DFT results

[PET-OMAD-S (machine-learned potential)] Y5P4Sb (R-3m): cell volume per atom = 23 A^3/atom
[r2SCAN] CrCo2Pt3 intermetallic (Cmmm): D(EF) with spin-orbit interaction = 0.58 per eV per atom, cohesive energy with SOC = 4.91 eV per atom
[HSE03] Sc4RhPd3 (P4/mmm): theoretical band gap = 0.0 eV
[r²SCAN shifted to the HSE06 gap] Rb4PbU3O12 (rubidium lead uranium oxide) (Im-3m): absorption threshold for vertical transitions at α = 10 μm⁻¹ = 4.34 eV, direct absorption coefficient at 589 nm = 0.00 per μm, ideal solar cell efficiency for a 0.5 μm thick absorber with direct absorption only = 0.0 %